Calculated properties

Ge7Si9 in P1
functional: r²SCAN
nearest-neighbour spacing d(Si–Si): 2.35 Å
dNN(Ge–Si): 2.39 Å

Sc4TiCo5 in P4/mmm
functional: r²SCAN
dNN(Ti–Co): 2.59 Å
dNN(Sc–Co): 2.68 Å

Cu4(PO4)3 in C2/c
functional: r²SCAN
dNN(P–O): 1.50 Å
dNN(Cu–O): 1.90 Å

LaMn2PN in Cmcm
functional: r²SCAN
dNN(Mn–N): 1.93 Å
dNN(Mn–P): 2.48 Å
dNN(La–N): 2.65 Å

Cs2PbZrO4 in Pmmn
functional: r²SCAN
dNN(Zr–O): 1.94 Å
dNN(Pb–O): 2.18 Å
dNN(Cs–O): 3.00 Å

Ti2O3 in C2/m
functional: r2SCAN+U
dNN(Ti–O): 1.99 Å

HgZn2Br6 in C2/c
functional: r2SCAN+rVV10
dNN(Zn–Br): 2.39 Å
dNN(Hg–Br): 2.62 Å

LaPd2Al4 in Pnma
functional: r²SCAN
dNN(Pd–Al): 2.45 Å
dNN(La–Al): 3.28 Å

Ca2MgBiSb in Cmc21
functional: r2SCAN+rVV10
dNN(Mg–Bi): 2.84 Å
dNN(Mg–Sb): 2.89 Å
dNN(Ca–Bi): 3.20 Å

Zr2Pd9Cu in P4/mmm
functional: r²SCAN
dNN(Pd–Cu): 2.75 Å
nearest-neighbour spacing d(Pd–Pd): 2.75 Å
dNN(Zr–Pd): 2.75 Å

Pd2CuGa in I4/mmm
functional: r²SCAN
dNN(Pd–Cu): 2.63 Å
dNN(Pd–Ga): 2.63 Å

CaGa3Al4 in P4/mmm
functional: r²SCAN
nearest-neighbour spacing d(Ga–Ga): 2.47 Å
dNN(Ga–Al): 2.59 Å
dNN(Ca–Ga): 3.37 Å

K4TlLa3S8 in R-3m
functional: r2SCAN+rVV10
dNN(Tl–S): 2.82 Å
dNN(La–S): 2.88 Å
dNN(K–S): 3.18 Å

Ti2PtAl3 in Cmmm
functional: r²SCAN
dNN(Pt–Al): 2.72 Å
dNN(Ti–Al): 2.76 Å

Sr3Ga2Si in Pnma
functional: r²SCAN
dNN(Ga–Si): 2.54 Å
dNN(Sr–Si): 3.17 Å
dNN(Sr–Ga): 3.28 Å

USeS in Pnma
functional: r²SCAN
dNN(U–S): 2.75 Å
dNN(U–Se): 3.06 Å